DFT results

CuIn (P63/mmc) was studied in r²SCAN, where its density equals 7.95 g/cm³, its energy above competing phases equals 72 meV/atom, its cohesive energy equals 3.14 eV/atom and its states at Fermi level equals 0.43 per eV per atom.

Within r²SCAN, CsAg2Bi (R-3m) is found to have a density of 6.44 g/cm³, an energy above competing phases of 135 meV/atom, a cohesive energy of 2.31 eV/atom and a states at Fermi level of 0.19 per eV per atom.

Within r²SCAN, 12R-Ba4Mn3NbO12 is found to have a density of 6.24 g/cm³ and a cohesive energy of 5.69 eV/atom.

As measured, CrCl2 (orthorhombic, Pnnm) has a density of 2.878 g/cm³. Within r2SCAN+U+rVV10, CrCl2 (C2/m) is found to have a density of 2.99 g/cm³.

Within r2SCAN+U+rVV10, RbVBr3 (P63/mmc) is found to have a density of 4.22 g/cm³ and an energy above competing phases of -30 meV/atom.

ThIrSi (I41md) was studied in r2SCAN+rVV10, where its density equals 12.04 g/cm³, its energy above competing phases equals 18 meV/atom, its cohesive energy equals 7.33 eV/atom and its states at Fermi level equals 0.76 per eV per atom.

Within r2SCAN+rVV10, Cs2SrMgBi2 (Ibam) is found to have a density of 5.09 g/cm³, an energy above competing phases of 20 meV/atom and a cohesive energy of 2.49 eV/atom.

Measurements on MgP4 (P21/c) find a density of 2.56 g/cm³ (CdP4 type, powder, directly measured density). Within r2SCAN+rVV10, MgP4 (P21/c) is found to have a density of 2.52 g/cm³, an energy above competing phases of -111 meV/atom and a cohesive energy of 3.60 eV/atom.

In the lab, KIO3 (P1) shows a density of 3.89 g/cm³ (triclinic). KIO3 (P1) was studied in r²SCAN, where its density equals 4.01 g/cm³, its energy above competing phases equals -93 meV/atom and its cohesive energy equals 3.13 eV/atom.

ThV2Al20 (Fd-3m) was studied in r²SCAN, where its density equals 3.84 g/cm³, its energy above competing phases equals -30 meV/atom, its cohesive energy equals 4.01 eV/atom and its states at Fermi level equals 0.34 per eV per atom.

Within r2SCAN+U, MnTcBr6 (P-31m) is found to have a density of 4.12 g/cm³ and an energy above competing phases of 8 meV/atom.

Mg2PdH2 (I4/mmm) was studied in GGA-PBEsol, where its density equals 4.46 g/cm³ and its states at Fermi level equals 0.21 per eV per atom.